First-principles data

intermetallic Ta4RhCu in #65 by HSE06 hybrid DFT → cell volume V (12 atoms) 198.4 Å³